DFT results

Task: estimate the r2SCAN result for RaPd(SeO₃)₂ (space group C2/c).
Answer: volume of the unit cell (Z = 4) 718.8 Å³

Task: estimate the r2SCAN result for MgPd₂Al (space group Fm3̄m).
Answer: volume of the unit cell 237.1 Å³ and number of atoms in the cell 16

Q: What does r2SCAN give for Mn₂GeO₆ (space group Pbcn)?
A: The volume of the unit cell (36 atoms) is 326.9 Å³.

Task: estimate the r2SCAN result for Cs2KSbF6 (space group Fm-3m).
Answer: volume of the unit cell (Z = 4) 848.4 Å³

Task: estimate the r2SCAN result for LaCuO3 (space group R-3c).
Answer: volume of the unit cell (hexagonal axes, 30 atoms) 343.5 Å³

Q: What does PET-OMAD-S (machine-learned potential) give for InGa2AlP4 (space group C2)?
A: The volume of the unit cell is 343.5 Å³ and the number of atoms in the cell is 16.

Task: estimate the PBEsol result for Ti₃Zn₂N (space group P4₁32).
Answer: volume of the unit cell (Z = 4) 308.9 Å³ and volume per atom 12.87 Å³

Q: What does r2SCAN give for Ba2YbNbO6 (space group Fm-3m)?
A: The volume of the unit cell (Z = 4) is 592.8 Å³ and the volume per atom is 14.82 Å³.

Task: estimate the LDA result for SrAg₃ (space group R3̄m).
Answer: volume of the unit cell (hexagonal axes, Z = 3) 274.9 Å³

Task: estimate the vdW-DF3-opt2 result for Li₂Ba₂GeSbS₂ (space group P4̄m2).
Answer: volume of the unit cell (8 atoms) 194.0 Å³ and volume per atom 24.25 Å³

Task: estimate the r2SCAN result for NaSnB₃ (space group R3̄m).
Answer: volume of the unit cell (hexagonal axes) 458.7 Å³ and number of formula units Z 6

Task: estimate the OFR2 result for YCoSi (space group P4/nmm).
Answer: volume of the unit cell 102.3 Å³ and number of formula units Z 2